Compound; Space group; Functional; K_0 [GPa]
AuBa2N; #166; r2SCAN+rVV10; 43
Al3NAs2; #119; PBEsol; 95
Ga2CuCo; #225; PET-OMat-S (machine-learned potential); 134
PdHfSi; #62; PBEsol; 186